Computed values

crystal & symmetry & method & result \\
\hline
Fe4Co3 & Cm & DFT (r2SCAN) & Fe–Co nearest-neighbor distance 2.44 angstrom \\
Zr3Ni3Ga8 & C2/m & DFT (r2SCAN) & Ni–Ga nearest-neighbor distance 2.31 angstrom; Zr–Ga nearest-neighbor distance 2.84 angstrom \\
YNi6As4 & P-6m2 & DFT (r2SCAN) & Ni–As nearest-neighbor distance 2.32 angstrom; Y–As nearest-neighbor distance 2.90 angstrom \\
HfZr3Ag2 & P4mm & DFT (r2SCAN) & Hf–Ag nearest-neighbor distance 2.97 angstrom; Zr–Ag nearest-neighbor distance 3.02 angstrom \\